| Formula | Space group | Theory | Remark | Formation energy from the elements [eV per atom] |
|---|---|---|---|---|
| A15 AuZr3 | - | RPBE | - | -0.34 |
| Sn5HgSe6 | C2/m | optPBE-vdW | doubtful: it includes the strain energy of another functional's geometry | -0.37 |
| Al3Ag | Pm-3m | r2SCAN+rVV10 | - | 0.08 |
| Au3CaB | P4mm | AM05 | - | -0.31 |
| CsPbBiCl6 | P312 | DFT-PBEsol | - | -1.35 |
| GaMn3Hf2 | R-3m | DFT-r2SCAN | - | -0.28 |
| PaSr2Tl3O6 | C2/m | DFT-r2SCAN | - | -2.40 |
| PuCs2Cl4 | I4/mmm | r2SCAN+rVV10 | - | -2.30 |
| Al4Pd2Ir | Cmmm | r2SCAN+SOC | - | -0.84 |
| MgBaTe2 | R-3m | optB88-vdW | - | -1.40 |
| Pt2Nb2VS10 | P-3m1 | DFT (LDA) | doubtful: it includes the strain energy of another functional's geometry | -0.91 |
| Bi2ZnSrBa | Cmc21 | PBEsol+D3(BJ) | doubtful: it includes the strain energy of another functional's geometry | -0.70 |